Compound, Symmetry, System, Theory, Remark, Result, experiment
YCoSn, Pnma, "(101) surface, ending in YSn over Y, Co and Sn", r2SCAN meta-GGA, -, work function Φ 3.35 eV, -
monoclinic Y₂Cr₂O₇, C2/m, -, r2SCAN+U shifted to the HSE06 gap, -, principal refractive index at 589 nm (axis inclined 31° to c) 2.01; index of refraction at 589 nm along a principal axis tilted 27° from b 2.02; refractive index at 589 nm in a direction 4° from the a axis 2.11, -
hexagonal Ba₂Au₂AsP, P6̄m2, -, r2SCAN+rVV10, -, Bader volume averaged over Ba sites 25.7 Å^3; Bader volume averaged over Au sites 26.8 Å^3; Bader volume averaged over As sites 26.7 Å^3; Bader volume averaged over P sites 25.7 Å^3, -
rhombohedral K₂PbBe₂F₈, R3̄m, -, r2SCAN meta-GGA, -, bulk modulus K 50 GPa, -
SrPd2Bi2, P4/nmm, -, HSE06 hybrid DFT, -, calculated band gap including spin-orbit coupling 0.00 eV, "band gap = 0 eV (CaBe2Ge2 type, a metal, no gap)"
orthorhombic BaCuPuTe₃, Cmcm, -, r2SCAN+rVV10, -, me* along c 2.3 m₀; conduction-band effective mass along a 9.3 m₀, -
tetragonal C₈H₂₄Ge₄MnN₂S₁₀, I4̄, -, r2SCAN+rVV10, -, size of the Ge NMR quadrupolar coupling CQ 26.0 MHz; highest-frequency Ge NQR line 4.31 MHz, -
tetragonal Sr₄InO₅, I4, -, r2SCAN meta-GGA, -, "fraction of daylight transmitted by a 10-nm-thick film 95 %; width of the hyperbolic frequency range 1.13 eV; mean ε2 over 800–2500 nm (interband only, no Drude term) 0.00", -
orthorhombic PtRh, Pmmn, -, DFT (PBEsol), -, polycrystalline shear wave velocity 2.708 km/s; Debye temperature ΘD from the average sound velocity 371.8 K, -
cubic C(110)/c-BN(110) heterointerface, -, -, r2SCAN+rVV10 with dielectric-dependent hybrid r2SCAN band edges, this method missed its lab check, conduction band offset Ec(C) − Ec(BN) 0.88 eV, -
rhombohedral YbAu₃Ga₇, R3̄c, -, r2SCAN meta-GGA, -, plasma frequency ωp 3.72 eV; r.m.s. Fermi speed 4.68 ×10⁵ m/s; electrical resistivity times electron MFP 17.6 ×10⁻¹⁶ Ω m²; minimum plasma frequency 3.00 eV; ħω_p (max) 4.03 eV; ρλ along the most favorable axis 15.8 ×10⁻¹⁶ Ω m², -
SrNi(CN)4·5H2O, C2/m, -, r2SCAN+rVV10, -, E_hull 178 meV atom⁻¹; E_coh 4.51 eV/atom; D_calc 2.13 g/cm3, -